According to r2SCAN, BaGeTeO6 (space group No. 149) (calculated at 600 K) has a median phonon mean free path for heat conduction of 11 nm, a median group velocity of heat-carrying phonons of 2.8 km/s and a thermal-conductivity-weighted median phonon lifetime of 4.7 ps.

At the r²SCAN+rVV10 level, NbIrS4 (space group Pmn21) (at 300 K) shows a median phonon mean free path for heat conduction of 71 nm, a median group velocity of heat-carrying phonons of 2.8 km/s and a thermal-conductivity-weighted median phonon lifetime of 22 ps.

According to r²SCAN+rVV10, Ge2SeS (space group P21/m) (at 300 K) has a median phonon mean free path for heat conduction of 24 nm, a median group velocity of heat-carrying phonons of 1.8 km/s and a thermal-conductivity-weighted median phonon lifetime of 13 ps.

At the r2SCAN level, matsubaraite (Sr4Ti5Si4O22) (space group No. 12) (calculated at 300 K) shows a median phonon mean free path for heat conduction of 25 nm, a median group velocity of heat-carrying phonons of 3.2 km/s and a thermal-conductivity-weighted median phonon lifetime of 7.1 ps.

At the r²SCAN+rVV10 level, RbZrS2F (space group No. 11) (calculated at 300 K) shows a median phonon mean free path for heat conduction of 7.3 nm, a median group velocity of heat-carrying phonons of 2.1 km/s and a thermal-conductivity-weighted median phonon lifetime of 3.8 ps.

According to r2SCAN, indium titanate (In2TiO5) (space group No. 63) (calculated at 300 K) has a median phonon mean free path for heat conduction of 50 nm, a median group velocity of heat-carrying phonons of 3.2 km/s and a thermal-conductivity-weighted median phonon lifetime of 11 ps.

At the r2SCAN level, La2PN (space group No. 13) (calculated at 300 K) shows a median phonon mean free path for heat conduction of 42 nm, a median group velocity of heat-carrying phonons of 2.2 km/s and a thermal-conductivity-weighted median phonon lifetime of 19 ps.

According to r2SCAN, BaCaGe (space group No. 129) (calculated at 300 K) has a median phonon mean free path for heat conduction of 5.1 nm, a median group velocity of heat-carrying phonons of 1.8 km/s and a thermal-conductivity-weighted median phonon lifetime of 3.7 ps.